Computed values

* Ge3Si (space group Pmma), (010)-plane biaxial strain: -1.5%: r²SCAN (remark: doubtful) lowest optical phonon at the zone centre (negative if imaginary) 75.24 cm⁻¹